First-principles data

PET-OMat-S (machine-learned potential) gives Ge3 Si2 Sn1 (I$\bar{4}$m2) a unit cell volume of 292.6 Å³ and a number of atoms in the cell of 12.
r2SCAN+rVV10 predicts that ordered In$_{0.25}$Ga$_{0.75}$N (Cm) has a unit cell volume of 196.6 Å³ and a number of atoms in the cell of 16.
rVV10 predicts that S1 Se1 W1 (P$\bar{6}$m2) has a unit cell volume of 119.6 Å³ and a number of formula units Z of 2.
MACE-MPA-0 (machine-learned potential) gives ordered Cd$_{0.5}$Hg$_{0.5}$Te (P3m1) a unit cell volume (4 atoms) of 147.5 Å³ and a volume per atom of 36.88 Å³.
r2SCAN+rVV10 predicts that Ac1 Cd1 K1 Se3 (P2$_1$/m) has a unit cell volume (Z = 2) of 403.0 Å³.
TM predicts that Zr3TiN2 (Amm2) has a unit cell volume of 181.2 Å³ and a number of atoms in the cell of 12.
r2SCAN meta-GGA gives Ba1 Hf1 N2 (P4/nmm) a unit cell volume of 143.4 Å³, a number of formula units Z of 2 and a volume per atom of 17.92 Å³.
r2SCAN meta-GGA predicts that Co4 Ni1 Te10 (C2/m) has a unit cell volume (30 atoms) of 700.8 Å³.
HSE06 hybrid DFT predicts that Al1 Ga2 Lu1 Ni4 (R$\bar{3}$m) has a unit cell volume (hexagonal axes, 24 atoms) of 334.1 Å³.
HSE06 hybrid DFT gives ordered Rb$_{0.5}$Li$_{0.5}$Br (R$\bar{3}$m) a unit cell volume (hexagonal axes) of 362.6 Å³, a number of atoms in the cell of 12 and a volume per atom of 30.22 Å³.
r2SCAN meta-GGA gives Ga1 Li5 Mg6 Na4 O32 Sb8 (I$\bar{4}$) a unit cell volume (Z = 2) of 1322 Å³.
r2SCAN meta-GGA predicts that Cu2 Pd1 Ti1 (Pmmn) has a unit cell volume of 107.2 Å³ and a number of atoms in the cell of 8.
HSE06 hybrid DFT predicts that Al1 Ba1 Cl2 Ga1 Ge2 Mg3 O10 (P2$_1$) has a unit cell volume of 550.4 Å³ and a number of formula units Z of 2.
GGA-PBEsol gives C2 Ta1 Ti1 (P4/mmm) a unit cell volume of 41.85 Å³ and a number of formula units Z of 1.
GGA-PBEsol gives rock-salt HfN (Fm-3m) (remark: doubtful) a unit cell volume of 91.55 Å³ and a number of formula units Z of 4.
vdW-DF-cx predicts that Cl6 Li2 Te1 (P$\bar{3}$1m) has a unit cell volume (9 atoms) of 213.7 Å³.
r2SCAN+SOC gives Heusler ScPd$_2$Sn a unit cell volume of 279.5 Å³ and a number of atoms in the cell of 16.
r2SCAN meta-GGA gives dimercury oxide (P2$_1$/c) a unit cell volume (12 atoms) of 244.6 Å³ and a volume per atom of 20.38 Å³.
r2SCAN meta-GGA gives Co1 Ni1 Ti2 (Pm$\bar{3}$m) a unit cell volume (Z = 4) of 214.1 Å³.
r2SCAN meta-GGA predicts that B2 Fe3 Ni1 (Fmm2) has a unit cell volume (Z = 4) of 216.0 Å³.
r2SCAN+rVV10 gives HfCl2F2 (P2/c) a unit cell volume (10 atoms) of 223.5 Å³.
r2SCAN meta-GGA predicts that Ag1 Ca1 Ga4 (Cmcm) has a unit cell volume of 464.4 Å³ and a number of atoms in the cell of 24.
r2SCAN+rVV10 predicts that Bi3 S3 Sb5 Se7 Te2 (P2$_1$/m) has a unit cell volume of 1187 Å³ and a number of formula units Z of 2.
r2SCAN meta-GGA gives Ba1 La2 Mg9 (R$\bar{3}$m) a unit cell volume (hexagonal axes, Z = 3) of 1038 Å³ and a volume per atom of 28.82 Å³.
MACE-MPA-0 (machine-learned potential) gives Rh2 Th1 (P6$_3$/mmc) a unit cell volume (6 atoms) of 115.9 Å³ and a volume per atom of 19.31 Å³.
r2SCAN meta-GGA gives YFe2H6 (F-43m) a unit cell volume (36 atoms) of 283.0 Å³.
MACE-MPA-0 (machine-learned potential) gives N1 Nb1 Ta1 (P4/nmm) a unit cell volume (Z = 2) of 78.96 Å³ and a volume per atom of 13.16 Å³.
r2SCAN+rVV10 predicts that Mo1 Se6 V2 (P$\bar{3}$m1) has a unit cell volume (Z = 2) of 369.7 Å³.
r2SCAN meta-GGA predicts that C1 N4 Si1 Zr4 (P3m1) has a unit cell volume (Z = 1) of 118.6 Å³.
GFN1-xTB (tight binding) gives ordered Si$_{0.5}$Ge$_{0.5}$ (Cm) a unit cell volume (20 atoms) of 463.1 Å³ and a volume per atom of 23.16 Å³.
GGA-PBEsol predicts that rock-salt ZrN (Fm-3m) has a unit cell volume (8 atoms) of 94.47 Å³ and a volume per atom of 11.81 Å³.
HSE06 hybrid DFT predicts that lanthanum copper oxysulfide (P4/nmm) has a unit cell volume of 135.8 Å³ and a number of formula units Z of 2.